According to r2SCAN, Ba2Pt6GaSn in C2/m, #12 has a nearest-neighbour bond length d(Pt–Ga) of 2.54 Å, a nearest-neighbour bond length d(Pt–Sn) of 2.65 Å and a nearest-neighbour bond length d(Ba–Pt) of 3.26 Å.
According to r2SCAN, LaAs2 in Cc has a computed lowest direct bandgap of 1.08 eV.
According to HSE06, LiCaCl3 in R3c, #161 has a computed band gap Eg of 7.17 eV.
At the r2SCAN+rVV10 with HSE06 band edges level, a Br_Se center in Y2MgSe4 in Fd-3m, #227 shows a trap level Et − Ev (1+/0) of 2.13 eV and a trap depth Ec − Et (1+/0) of 0.04 eV.
According to AM05, Ra2TlTaO6 in Fm-3m, #225 has a softest optical mode frequency at q = 0 (negative if unstable) of 51.15 cm-1, an average electronic part of the relative permittivity of 5.486, an orientationally averaged refractive index in the long-wavelength limit of 2.342 and a double refraction (ne − no) of 0.000.
According to r2SCAN, LaCu4As3 in P4/mmm, #123 has an electric field gradient Vzz at La of 4.00 ×10²¹ V/m², an EFG asymmetry (La) of 0.00, an absolute value of the nuclear quadrupole coupling constant of lanthanum of 19.9 MHz, a highest ν_NQR(La) of 4.27 MHz, an electric field gradient Vzz at Cu of -1.45 ×10²¹ V/m² and an EFG asymmetry (Cu) of 0.41.
According to r2SCAN, a self-localized electron in ordered LiTa0.125Nb0.875O3 in R3, #146 has a self-trapping energy EST of 0.40 eV, a level position below the CBM of 1.06 eV and a distortion energy E_dist of 0.66 eV.
According to r2SCAN with spin–orbit coupling, NaBa4Al2B8O18Br3 in P42nm, #102 has a SOC-induced valence-band spin splitting of 0.00 meV and a SOC-induced conduction-band spin splitting of 0.00 meV.
According to PBEsol, RhZn2Ga in P21/m, #11 has a formation energy from the elements of -0.37 eV atom⁻¹.
According to r2SCAN, CaLa2Th(BO3)4 in P-1, #2 (temperature: 300) has a c-axis lattice thermal conductivity at room temperature from the Boltzmann transport equation with r2SCAN of 1.68 W/m·K.
According to PET-OMAD-S (machine-learned potential), ordered CdSe0.25Te0.75 in Pm, #6 has a softest optical mode frequency at q = 0 (negative if unstable) of 26.15 cm-1.
According to r2SCAN shifted to the HSE06 gap, RbLiF3 in P21/c, #14 has a refractive index (589 nm, 50° from c) of 1.40, a n (E ∥ b, λ = 589 nm) of 2.22 and a refractive index at 589 nm for light polarized at 20° to a of 2.96.
According to r2SCAN+rVV10 with HSE06 band edges, a V_Pt center in 1T-PtS2 has a ZPL (e⁻ capture at q = +2) of 0.81 eV, a relaxation energy for electron capture in charge state +2 of 0.06 eV, a peak emission energy Eem for electron capture at charge +2 (if radiative) of 0.75 eV and a full width at half maximum of the emission band at room temperature for electron capture at charge +2 of 0.13 eV.
At the PBEsol+SOC level, TaMnIrRh in I-4m2 shows a density of electronic states g(E) within roughly 0.4 eV on either side of the Fermi level of 0.848 states/eV per atom, a maximum atom-resolved spin moment of 2.611 Bohr magnetons and a largest orbital moment magnitude on any atom of 0.042 Bohr magnetons.
At the r2SCAN level, Ag2Au9Sn in P4/mmm shows a number of 5p electrons per tin atom in filled states of 2.8 and a band center ε_5p − EF of occupied Sn states of -4.30 eV.
At the r2SCAN and HSE06 level, Ba3Ir2O9 in R-3c shows a static relative permittivity of 16.8.